Simulation summary

formula, space group, theory, remark, result
KNiO2, "P41212, #92", HSE, -, magnetic moment 0.00 μB per formula unit
CrCuNaS3, "P21/m, #11", r²SCAN, -, total magnetization per formula unit 2.31 Bohr magnetons
Ba2F5O8Si2Y3, "Pba2, #32", r²SCAN, -, total magnetic moment per formula unit 0.00 μB
GePbSTe, "R3m, #160", r2SCAN+rVV10, -, magnetic moment 0.00 μB per formula unit
Al2AuRbTe4, "P-1, #2", r²SCAN, -, total magnetic moment 0.00 μB per formula unit
AlF12O6RhScTa3, "P3, #143", r2SCAN+rVV10, -, total spin moment 0.00 μB per formula unit
PbScO2F, Cmcm, r2SCAN+rVV10, -, magnetic moment 0.00 μB/formula unit
AlInNd2, "P4/mmm, #123", GGA-PBEsol, another spin order may be lower, magnetic moment 7.13 μB per formula unit
Ag15InN32P15Sc, "I-4, #82", r2SCANh, -, magnetic moment per formula unit 0.00 μB
CsHoSe2, "R-3m, #166", PBEsol+SOC, another spin order may be lower, total magnetic moment 3.85 μB/formula unit
Ni8PbBi, Cm, r2SCAN+rVV10, the magnetic order is undecided, net moment 4.51 μB/formula unit
Cs2ErF6Na, "Fm-3m, #225", r2SCAN0, 4f moments left out, magnetic moment 0.00 μB/formula unit
Fe2P-type Mn2P, "P-62m, #189", r²SCAN, -, total magnetic moment per formula unit 4.12 μB
B4LaRh4, "P42/n, #86", GGA-PBE, -, magnetic moment 0.00 μB/formula unit
In2AsSeBr, Pmn21, HSE, -, total spin moment 0.00 μB per formula unit
Br6HfMn, "R-3, #148", HSE, another spin order may be lower, net moment per formula unit 5.00 μB
GeSiTe3, "P-3, #147", r2SCAN+rVV10, -, magnetic moment per formula unit 0.00 μB
Mn4FeIr3, I4/mmm, HSE, another spin order may be lower, total magnetization per formula unit 21.14 Bohr magnetons
NbAgCo4, F-43m, HSE, doubtful, total magnetic moment 5.41 μB per formula unit
AgCuEu2P2, "P-6m2, #187", GGA-PBE, another spin order may be lower, magnetic moment 14.02 μB/formula unit
AlGeRe, "P4/nmm, #129", r²SCAN, -, total magnetic moment per formula unit 0.00 μB
Te3Y2, "Fddd, #70", r2SCAN+rVV10, -, total spin moment 0.00 μB per formula unit
CTiVZn, "P63mc, #186", r²SCAN, the magnetic order is undecided, net moment per formula unit 0.2 μB
AsSTa4, "P4mm, #99", r²SCAN, -, net moment per formula unit 0.00 μB
PtGe7Te16, I-4, r2SCAN+rVV10, -, total magnetization 0.00 μB per formula unit
MoO6V3, "R32, #155", r2SCAN+rVV10, -, total magnetization 0.00 μB per formula unit
CoCrSi2, "P21, #4", r²SCAN, -, magnetic moment 0.8 μB/formula unit
Al3GeRe2, "P4mm, #99", r²SCAN, -, magnetic moment per formula unit 0.70 μB
O7Pb2Sb2, "I41md, #109", r²SCAN, -, net magnetic moment 0.00 μB per formula unit
RbMgI3, Pnma, r2SCAN+rVV10, -, net moment per formula unit 0.00 μB
MoNiO3, "R-3, #148", GGA-PBEsol, another spin order may be lower, total spin moment per formula unit 1.05 μB
MoO6Te, "R-3, #148", r²SCAN, -, magnetic moment per formula unit 0.00 μB